Within r²SCAN, Cd2SiO4 (space group Fddd) (T = 600 K) is found to have a frequency below which heat is carried (50%) of 52 cm-1 and a frequency below which heat is carried (90%) of 291 cm-1. InNb3Ti4 (space group P4/mmm) was studied in r²SCAN (remark: The state that began with all its spins parallel has lost its moments, and lies 22 meV per spin above this order in r2SCAN, which is far less than parallel spins do in the model. So its spins don't follow the model, and none of these values can be relied on), where its Neel temperature equals 479 K, its mean field temperature equals 586 K, its Curie Weiss temperature equals -303 K, its magnon bandwidth equals 299 meV and its fastest magnon speed equals 88 km/s.